Crystal, Space group, Method, Result
rhombohedral H1 N1 U1, R-3m, r2SCAN, U atomic magnetic moment μ(U) 1.56 μB; N atomic magnetic moment μ(N) -0.12 μB
triclinic F8 In1 Zn2, P-1, r²SCAN+rVV10, Zn atomic magnetic moment μ(Zn) 0.17 μB
CoRe2O8·4H2O, P-1, r²SCAN+U+rVV10, Co atomic magnetic moment μ(Co) 2.63 μB
ZrRh4Sn3, I4/mmm, r2SCAN, Rh atomic magnetic moment μ(Rh) 0.21 μB
orthorhombic Cl2 Co1 O1, Immm, r²SCAN+U+rVV10, Co atomic magnetic moment μ(Co) 2.29 μB; O atomic magnetic moment μ(O) 0.56 μB; Cl atomic magnetic moment μ(Cl) 0.21 μB
tetragonal Au1 In1 Ti2, P4/mmm, r2SCAN, Ti atomic magnetic moment μ(Ti) 0.90 μB; Au atomic magnetic moment μ(Au) 0.04 μB
tetragonal Fe1 Ni2 V1, P4/mmm, r2SCAN, V atomic magnetic moment μ(V) -1.56 μB; Fe atomic magnetic moment μ(Fe) 2.54 μB; Ni atomic magnetic moment μ(Ni) 0.16 μB
rhombohedral Cr1 Cu1 F6, R-3, r²SCAN+U, Cu atomic magnetic moment μ(Cu) -1.12 μB; Cr atomic magnetic moment μ(Cr) 2.18 μB; F atomic magnetic moment μ(F) -0.09 μB
monoclinic Cl6 Cu2 In1, C2/c, r²SCAN+U+rVV10, Cu atomic magnetic moment μ(Cu) 0.33 μB
orthorhombic Co5 Ta1, Cmmm, r2SCAN, Ta atomic magnetic moment μ(Ta) -0.30 μB
tetragonal Co1 Ni2 V1, I-4m2, r2SCAN, V atomic magnetic moment μ(V) -0.79 μB; Co atomic magnetic moment μ(Co) 1.43 μB
tetragonal Co1 Fe6 Si1, P4/mmm, r2SCAN, Co atomic magnetic moment μ(Co) 2.02 μB; Si atomic magnetic moment μ(Si) -0.11 μB